DFT (r2SCAN) predicts that HfMnAl2 (space group Cmcm) has a net magnetic moment of 2.82 μB per formula unit.
PBEsol+U gives Tl2MnSnTe4 (space group No. 121) a net magnetic moment of 0.00 μB per formula unit.
DFT (PBE) predicts that Li5ON (space group No. 194) has a net magnetic moment of 0.00 μB per formula unit.
r²SCAN+rVV10 gives MoOCl2 (space group No. 12) (remark: in its own antiferromagnetic order) a net magnetic moment of 0.00 μB per formula unit.
DFT (r2SCAN) gives MnRu2Ga3 (space group No. 5) a net magnetic moment of 0.00 μB per formula unit.
DFT (PBE) gives L10 CoPt a net magnetic moment of 2.29 μB per formula unit.
r²SCAN+rVV10 predicts that Ni(SCN)2 (space group No. 12) has a net magnetic moment of 0.00 μB per formula unit.
PBE+D3(BJ) gives HfVS4 (space group No. 10) a net magnetic moment of 1.01 μB per formula unit.
r²SCANh predicts that NdYTa2O8 (space group No. 3) (remark: another spin order may be lower) has a net magnetic moment of 3.0 μB per formula unit.
MS1 predicts that V2Fe (space group No. 69) (remark: another spin order may be lower) has a net magnetic moment of 0.67 μB per formula unit.
DFT (PBEsol) predicts that VW2Co (space group No. 123) has a net magnetic moment of 0.00 μB per formula unit.
DFT (r2SCAN) gives Ca2Pt2Ge (space group C2/c) a net magnetic moment of 0.00 μB per formula unit.
r²SCANh predicts that NiI2 (space group No. 12) has a net magnetic moment of 0.00 μB per formula unit.
WC gives FeNbF6 (space group No. 225) a net magnetic moment of 3.00 μB per formula unit.
DFT (r2SCAN) gives K2Ag4Cr3O12 (space group P1) a net magnetic moment of 0.00 μB per formula unit.
r²SCAN+rVV10 predicts that KNi6Sn6 (space group R-3m) has a net magnetic moment of 0.00 μB per formula unit.
r²SCAN+rVV10 predicts that CsY2CuS4 (space group No. 63) has a net magnetic moment of 0.00 μB per formula unit.
DFT (PBEsol) predicts that CoMnN2 (space group No. 115) has a net magnetic moment of 0.00 μB per formula unit.
DFT (r2SCAN) gives Sr2CaAlO4F (space group Ima2) a net magnetic moment of 0.00 μB per formula unit.
PBE+U predicts that Ba2FeB2O6 (space group No. 14) (remark: another spin order may be lower) has a net magnetic moment of 4.00 μB per formula unit.
DFT (r2SCAN) gives LiCaAlN2 (space group No. 14) a net magnetic moment of 0.00 μB per formula unit.
DFT (r2SCAN) gives Ca3LaNi8 (space group R3m) a net magnetic moment of 0.77 μB per formula unit.
DFT (r2SCAN) gives Ce2FeIr3 (space group No. 166) a net magnetic moment of 2.01 μB per formula unit.
DFT (PBE) gives CaGeB3 (space group P2/m) a net magnetic moment of 0.00 μB per formula unit.